{"formula": "ScGaF6", "sg": "R-3", "xc": "PBEsol", "average volume per atom [A^3/atom]": 14.1}